Calculated properties

Within DFT (r2SCAN), rock-salt lead selenide in Fm-3m is found to have a ΔE<sub>f</sub> of -0.68 eV per atom. In experiments on PbSe (Fm-3m), the formation enthalpy is -102.9 kJ/mol (298 K).